We ran MS1 on Y$_2$ZnPt$_3$ (R$\bar{3}$m) and found that its near-Fermi-level density of states (DOS, window half-width ≈ 0.2 eV) is 0.457 states/eV per atom.
We ran DFT-LDA on K2HgSnTe4 (I-42m) and found that its cell volume per atom is 31.1 Å³/atom.